Calculated properties

| Crystal | Space group | Functional | Remark | Total magnetic moment [μB/formula unit] |
|---|---|---|---|---|
| BeAl2S4 | I-42m | r²SCAN+rVV10 | - | 0.00 |
| Rb3Pt4Tl4 | I-43m | GGA-PBEsol | - | 0.00 |
| MnFe2Ni2Ir7 | Cmm2 | GGA-PBEsol | another spin order may be lower | 6.88 |
| La3Pd8Sb4 | Fm-3m | r²SCAN | - | 0.00 |
| MgCdCu2O4 | Pm | GGA-PBE | doubtful: the cell may not be fully relaxed; another spin order may be lower | 1.71 |
| SrPbCdO4 | Pmc21 | r²SCAN | - | 0.00 |
| K4Y3US8 | R-3m | r²SCAN+rVV10 | - | 0.00 |
| CsBrO3 | R3m | r²SCAN+rVV10 | - | 0.00 |
| Ba2PaAmO6 | R-3m | r²SCAN | - | 0.00 |
| Lu2MnPd2 | Immm | r²SCAN | - | 0.00 |
| chalcopyrite CuGaTe2 | - | HSEsol | - | 0.00 |
| PtSe | R-3m | r²SCAN | - | 0.00 |
| LiH | P63/mmc | r²SCAN | - | 0.00 |
| Li3CoP2O8 | P21/m | r²SCAN | - | 0.00 |
| FeCr2Te4 | C2/m | GGA-PBEsol | - | 6.23 |
| ZnZrB4C16N16 | P-3m1 | r²SCAN+rVV10 | the magnetic order is undecided | 2.00 |
| Ti3Ru2Al3 | Pmm2 | GGA-PBEsol | doubtful: the run may have ended in a false, metastable or unconverged electronic or spin state | 0.02 |
| FeGa3O6 | P-1 | r²SCAN+U | - | 0.00 |
| Li2CuAl | F-43m | GGA-PBE | - | 0.00 |
| Sr5Ti5O13 | P-1 | r²SCAN+U | - | 0.00 |
| GdAu2In | Fm-3m | r²SCAN | other calculations of this phase find no net moment | 7.18 |
| RaAc3 | Pm-3m | GGA-PBEsol | - | 0.00 |
| CoAlCrO4 | Imma | r²SCAN+U | - | 0.00 |
| CaCu5-type LaCo5 | - | GGA-PBE | - | 6.89 |